Simulation summary

RaBe2N2 (space group I4/mcm)
functional: r2SCAN meta-GGA
volume: 14 A^3/atom

CuMoSe4 (space group P1), P1 order with 67% unlike pairs
functional: r2SCAN meta-GGA
remark: doubtful: a label or description may not fit the structure that was computed
volume: 20 A^3/atom